First-principles data

* CaNi2O4 in P-1: r²SCAN+U energy above hull 52 meV/atom, density 4.63 g/cm³
* AsPoBr in P3m1: r²SCAN+rVV10 energy above hull 4 meV/atom, cohesive energy 2.56 eV/atom, density 6.91 g/cm³, formation energy with spin-orbit coupling -0.190 eV/atom
* BaSr2GeI8 in P2/m: r²SCAN+rVV10 energy above hull 75 meV/atom, cohesive energy 3.32 eV/atom, density 4.32 g/cm³, formation energy with spin-orbit coupling -1.482 eV/atom
* Cs2Ga6Ge3Te14 in P-3m1: r²SCAN+rVV10 energy above hull 0.0 meV/atom, cohesive energy 3.18 eV/atom, density 5.26 g/cm³, formation energy with spin-orbit coupling -0.494 eV/atom; vs experiment: density 5.309 g/cm³ (trigonal, calculated from lattice parameters)